AgInTe2(110) (I-42d)/CdTe(110) (F-43m) / r2SCAN+rVV10 with dielectric-dependent hybrid r2SCAN band edges (remark: not checked against measurements) / valence-band offset (film minus the substrate): 0.39 eV / conduction-band offset (film minus the substrate): -0.30 eV